Computed values

FeSi-type AlPt was studied in rSCAN, where its unit cell volume equals 116.1 Å³ and its number of formula units Z equals 4.
Mo2W3Y3O20 (C2/c, monoclinic) was studied in r²SCAN+U, where its unit-cell volume (Z = 4) equals 1540 Å³ and its volume per atom equals 13.75 Å³.
Within MACE-MPA-0 (machine-learned potential), Li2GeO3 (Cmc2_1, orthorhombic) is found to have a unit-cell volume (24 atoms) of 267.1 Å³ and a volume per atom of 11.13 Å³.
Within RPBE, Cd3HgSTe3 (Pm) is found to have a cell volume V (8 atoms) of 275.1 Å³.